Calculated properties

With r2SCAN, we obtain for CdHg2S2Se (space group #36) a unit cell volume (24 atoms) of 646.6 Å³ and a volume per atom of 26.94 Å³.
Calculations on Heusler FeCo2In (space group Fm-3m) with PBEsol yield a unit cell volume (Z = 4) of 204.3 Å³.
With r2SCAN+rVV10, we obtain for C10H12ClN3O3S (space group #9) a unit cell volume (120 atoms) of 1224 Å³ and a volume per atom of 10.20 Å³.
With r2SCAN+rVV10, we obtain for Ba4MnRh4Cu (space group #10) a cell volume (10 atoms) of 309.5 Å³.
With MACE-MPA-0 (machine-learned potential), we obtain for C15 ScAl2 (space group #227) a volume of the conventional unit cell (Z = 8) of 438.9 Å³.
With r2SCAN+U, we obtain for CaCrO3 (space group #2) a cell volume V (Z = 2) of 104.8 Å³ and a volume per atom of 10.48 Å³.
With MACE-MPA-0 (machine-learned potential), we obtain for MnAl2Ga (space group #136) a unit cell volume of 257.3 Å³ and a number of formula units Z of 4.
Calculations on MgTaO2N (space group #9) with HSE06 yield a cell volume of 222.6 Å³ and a number of atoms in the cell of 20.